Simulation summary

r2SCAN+rVV10 gives AuSbSe2 (space group #166) a valence-band hole effective mass within the ab plane of 0.76 mₑ and a c-axis hole effective mass of 0.47 mₑ.